## zircon lutetium orthovanadate
B3LYP results
unit cell volume: 314.6 Å³
number of formula units Z: 4

## tetragonal Fe2SSe in P4mm
rev-vdW-DF2 results
unit cell volume: 68.00 Å³
number of formula units Z: 1
volume per atom: 17.00 Å³

## RbZn2NpCl8 in R-3
r2SCAN+rVV10 results
unit cell volume (hexagonal axes): 973.1 Å³
number of atoms in the cell: 36

## rhombohedral Sc2SeO in R-3m
HSE12s results
unit cell volume (hexagonal axes): 181.7 Å³
number of atoms in the cell: 12

## orthorhombic Ba3Sc2P4 in Pnnm
r2SCAN results
unit cell volume: 571.3 Å³
number of atoms in the cell: 18

## ilmenite sodium antimonate
r2SCAN results
unit cell volume (hexagonal axes, 30 atoms): 388.8 Å³

## In2SiGeO7 in Imma
PBEsol results
unit cell volume (Z = 4): 443.5 Å³

## monoclinic Ba4Ge2Bi5 in P2/m
r2SCAN+rVV10 results
unit cell volume (11 atoms): 390.4 Å³
volume per atom: 35.49 Å³

## Ta2BS2 in P-3m1
optB86b-vdW results
unit cell volume: 82.50 Å³
number of atoms in the cell: 5

## cubic Ru5Pt3Al8 in Pm-3m
PET-OMat-S (machine-learned potential) results
unit cell volume (16 atoms): 219.9 Å³

## Y4AuInO in Cmcm
r2SCAN results
unit cell volume: 670.0 Å³
number of formula units Z: 4

## In4AsSb3 in Amm2
r2SCAN results
unit cell volume (16 atoms): 537.2 Å³

## orthorhombic chromium diantimonide (CrSb2) in Pnn2
MACE-MPA-0 (machine-learned potential) results
unit cell volume (6 atoms): 137.1 Å³
volume per atom: 22.85 Å³

## NbMn4Pb in F-43m
LDA results
remark: doubtful
unit cell volume (24 atoms): 313.1 Å³

## monoclinic Nb4Ge3Sn in Pm
r2SCAN+SOC results
unit cell volume: 155.5 Å³
number of formula units Z: 1

## CsCuO in Cmcm
HSE06 results
unit cell volume (Z = 4): 324.1 Å³

## tetragonal LiCuI2 in I-42d
PBEsol results
unit cell volume: 460.5 Å³
number of formula units Z: 4

## tetragonal Ta2Co in I4/mcm
r2SCAN results
unit cell volume (12 atoms): 183.5 Å³
volume per atom: 15.29 Å³

## monoclinic Mg2Cd4S4TeSe in Cm
r2SCAN results
unit cell volume (24 atoms): 637.6 Å³

## cubic CuSn2 in Fm-3m
PET-OMAD-S (machine-learned potential) results
unit cell volume: 260.5 Å³
number of atoms in the cell: 12

## tetragonal Ba2AgLiTe2F2 in P-4m2
SevenNet-l3i5 (machine-learned potential) results
unit cell volume (Z = 1): 204.9 Å³

## tetragonal CaLa2MgO in P4/mmm
r2SCAN+rVV10 results
unit cell volume (Z = 1): 129.0 Å³

## monoclinic BiMnSe2Cl in C2/m
r2SCAN+rVV10 results
unit cell volume (20 atoms): 495.0 Å³

## orthorhombic Y2Ru2Ga in Immm
r2SCAN results
unit cell volume: 200.0 Å³
number of atoms in the cell: 10

## hexagonal Zr6GaBi2 in P-62m
r2SCAN results
unit cell volume: 205.7 Å³
number of atoms in the cell: 9

## orthorhombic phosphorus trifluoride (PF3) in Pna21
r2SCAN+rVV10 results
unit cell volume: 260.6 Å³
number of formula units Z: 4
volume per atom: 16.29 Å³

## tetragonal Zr4TaC5 in I4/m
PBEsol results
unit cell volume (Z = 2): 246.0 Å³
volume per atom: 12.30 Å³

## monoclinic Ba8O(O2)7 in C2/m
r2SCAN results
unit cell volume (46 atoms): 785.2 Å³

## Hf3RhFe2Al3 in P-62m
PBEsol results
unit cell volume: 139.8 Å³
number of atoms in the cell: 9

## monoclinic Fr3GeS3 in C2/m
r2SCAN+rVV10 results
unit cell volume (Z = 4): 1015 Å³
volume per atom: 36.25 Å³

## trigonal Ca2H3Br in P-3m1
BLYP results
unit cell volume (Z = 1): 96.11 Å³
volume per atom: 16.02 Å³

## SnSi2Ge3 in Cc
GFN1-xTB (tight binding) results
unit cell volume: 585.7 Å³
number of atoms in the cell: 24